Simulation summary

[r²SCAN+rVV10] monoclinic AuCuRb2S2 [C2/m]: formation energy relative to the convex hull = 15 meV atom⁻¹, cohesion energy = 3.47 eV atom⁻¹, theoretical density = 4.48 g cm⁻³, formation enthalpy with spin-orbit coupling = -0.837 eV atom⁻¹
[r²SCAN+U+rVV10] monoclinic Ti2KBr6 [C2/m]: formation energy relative to the convex hull = 20 meV atom⁻¹, theoretical density = 3.59 g cm⁻³
[r²SCAN+rVV10] Ba2Ag2ThSe5 [C2/m]: formation energy relative to the convex hull = 0.0 meV atom⁻¹, cohesion energy = 4.71 eV atom⁻¹, theoretical density = 6.51 g cm⁻³, formation enthalpy with spin-orbit coupling = -1.646 eV atom⁻¹
[r2SCAN meta-GGA] tetragonal Co2Ca4BaN4 [P4/ncc]: formation energy relative to the convex hull = 0.0 meV atom⁻¹, cohesion energy = 4.36 eV atom⁻¹, theoretical density = 3.74 g cm⁻³
[r2SCAN meta-GGA] monoclinic Sr3Si4P6 [P21/m]: formation energy relative to the convex hull = 3 meV atom⁻¹, cohesion energy = 4.19 eV atom⁻¹, theoretical density = 3.17 g cm⁻³
[r²SCAN+U] monoclinic ZnFe2Se4O12 [Pc]: formation energy relative to the convex hull = 1 meV atom⁻¹, theoretical density = 4.26 g cm⁻³
[r²SCAN+rVV10] monoclinic U2HgCs2Te6 [C2/m]: formation energy relative to the convex hull = 87 meV atom⁻¹, cohesion energy = 3.58 eV atom⁻¹, theoretical density = 5.98 g cm⁻³, formation enthalpy with spin-orbit coupling = -0.925 eV atom⁻¹
[r²SCAN+rVV10] monoclinic Sn3SrS4 [Pm]: formation energy relative to the convex hull = 39 meV atom⁻¹, cohesion energy = 4.06 eV atom⁻¹, theoretical density = 4.84 g cm⁻³, formation enthalpy with spin-orbit coupling = -0.970 eV atom⁻¹
[r2SCAN meta-GGA] tetragonal AgCaAsO4 [I-4]: formation energy relative to the convex hull = 110 meV atom⁻¹, cohesion energy = 4.47 eV atom⁻¹, theoretical density = 3.84 g cm⁻³
[r²SCAN+U] orthorhombic CaMnO4B [Pnma]: formation energy relative to the convex hull = 0.0 meV atom⁻¹, theoretical density = 3.69 g cm⁻³
[r2SCAN meta-GGA] rhombohedral ordered Mg0.8Hg0.2S [R3m]: formation energy relative to the convex hull = 38 meV atom⁻¹, cohesion energy = 3.56 eV atom⁻¹, theoretical density = 3.26 g cm⁻³, formation enthalpy with spin-orbit coupling = -1.355 eV atom⁻¹
[r²SCAN+U] La2CuSnO6 [P21/m]: formation energy relative to the convex hull = 15 meV atom⁻¹, theoretical density = 7.06 g cm⁻³, formation enthalpy with spin-orbit coupling = -2.695 eV atom⁻¹
[r2SCAN meta-GGA] β-Li3N: formation energy relative to the convex hull = 8 meV atom⁻¹, cohesion energy = 2.82 eV atom⁻¹, theoretical density = 1.72 g cm⁻³ [observed: Li3N (P6/mmm): density = 1.27 g/cm³]
[r²SCAN+rVV10] rhombohedral ZrNp3Rb3S8 [R-3m]: formation energy relative to the convex hull = 12 meV atom⁻¹, cohesion energy = 5.10 eV atom⁻¹, theoretical density = 4.98 g cm⁻³, formation enthalpy with spin-orbit coupling = -1.844 eV atom⁻¹
[r²SCAN+rVV10] trigonal Ga2CuRbCl8 [P-3]: formation energy relative to the convex hull = 17 meV atom⁻¹, cohesion energy = 3.26 eV atom⁻¹, theoretical density = 3.20 g cm⁻³
[r2SCAN meta-GGA] monoclinic Pd2LaRbH6 [C2/c]: formation energy relative to the convex hull = 74 meV atom⁻¹, cohesion energy = 3.09 eV atom⁻¹, theoretical density = 4.56 g cm⁻³
[r2SCAN meta-GGA] rhombohedral Ba3GaB3O9 [R-3]: formation energy relative to the convex hull = 0.0 meV atom⁻¹, cohesion energy = 6.17 eV atom⁻¹, theoretical density = 5.20 g cm⁻³
[r2SCAN meta-GGA] monoclinic Sr6Te4O12Br4 [C2/m]: formation energy relative to the convex hull = 0.0 meV atom⁻¹, cohesion energy = 4.52 eV atom⁻¹, theoretical density = 4.94 g cm⁻³, formation enthalpy with spin-orbit coupling = -2.232 eV atom⁻¹
[r2SCAN meta-GGA] orthorhombic PtCa2H4 [Pmmn]: formation energy relative to the convex hull = 16 meV atom⁻¹, cohesion energy = 3.44 eV atom⁻¹, theoretical density = 4.90 g cm⁻³, formation enthalpy with spin-orbit coupling = -0.695 eV atom⁻¹
[r²SCAN+rVV10] rhombohedral ZrHSCl [R3m]: formation energy relative to the convex hull = 0.0 meV atom⁻¹, cohesion energy = 4.76 eV atom⁻¹, theoretical density = 3.90 g cm⁻³
[r2SCAN meta-GGA] orthorhombic Ta3PuO10 [Fddd]: formation energy relative to the convex hull = 0.0 meV atom⁻¹, cohesion energy = 7.09 eV atom⁻¹, theoretical density = 8.25 g cm⁻³, formation enthalpy with spin-orbit coupling = -3.132 eV atom⁻¹
[r2SCAN meta-GGA] tetragonal Y2GeMoO8 [I-4]: formation energy relative to the convex hull = 0.0 meV atom⁻¹, cohesion energy = 6.28 eV atom⁻¹, theoretical density = 5.50 g cm⁻³
[r2SCAN meta-GGA] monoclinic Cr2GaRbO8 [C2/m]: formation energy relative to the convex hull = 0.0 meV atom⁻¹, cohesion energy = 4.74 eV atom⁻¹, theoretical density = 3.44 g cm⁻³
[r²SCAN+rVV10] monoclinic CdTlLiTe2 [C2/m]: formation energy relative to the convex hull = 26 meV atom⁻¹, cohesion energy = 2.70 eV atom⁻¹, theoretical density = 6.27 g cm⁻³, formation enthalpy with spin-orbit coupling = -0.605 eV atom⁻¹